orthorhombic VFePd4 [#65]
functional: r2SCAN meta-GGA
remark: doubtful
compression modulus: 174 GPa

orthorhombic CsPaOsO6 [#74]
functional: r2SCAN meta-GGA
D(EF) with spin-orbit interaction: 0.40 per eV per atom

cubic Ti6MoFe [#200]
functional: r2SCAN meta-GGA
formation energy: 0.14 eV/atom

monoclinic Au3Ag2 [#12], (001)-plane biaxial strain: +1.2%
functional: r2SCAN meta-GGA
frequency of the lowest Γ-point optical mode (negative values denote imaginary frequencies): 62.31 cm⁻¹

trigonal EuMg5As4 [#164]
functional: r2SCAN meta-GGA
cell volume per atom: 22.7 Å^3/atom

V2Ga [I4/mmm]
functional: HSE06 hybrid DFT
frequency of the lowest Γ-point optical mode (negative values denote imaginary frequencies): 209.3 cm⁻¹

tetragonal CuCd2GaSe4 [#121], temperature: 300 K
functional: r2SCAN+rVV10
median mean free path of heat-carrying phonons: 100 nm
median group velocity vg of the heat carriers: 1.9 km s⁻¹
median phonon scattering time for heat-carrying modes: 51 ps

C8H12F6N4O6S2Zn [P-1]
functional: r2SCAN+rVV10
stiffness coefficient c11: 15.0 GPa
stiffness coefficient c12: 4.2 GPa
stiffness coefficient c13: 9.5 GPa
stiffness coefficient c22: 24.7 GPa
stiffness coefficient c23: 12.1 GPa
stiffness coefficient c33: 25.7 GPa

monoclinic SrCuCrSe3 [#11]
functional: r2SCAN meta-GGA
ΘCW: 201 K

BaLu2Se4 [Pnma], start: r²SCAN
functional: GW (G0W0 from r2SCAN)
computed bandgap: 2.66 eV

cubic Rb2HgPo [#225]
functional: r2SCAN+rVV10
E_hull: 0.0 meV atom⁻¹
cohesive energy per atom: 2.02 eV/atom
volumetric mass density: 5.99 g/cm^3
DFT+SOC formation energy: -0.756 eV/atom

rhombohedral Li4SrP2 [#166]
functional: HSE06 hybrid DFT
computed direct gap Eg^dir: 2.47 eV